Formula, Space group, System, Method, Cleavage energy [meV/Å^2], Mean in-plane tensile surface stress [N/m]
IrNb3S8, No. 15, "(001) surface plane, terminated by S over 2 S", r²SCAN+rVV10, 24.3, 0.1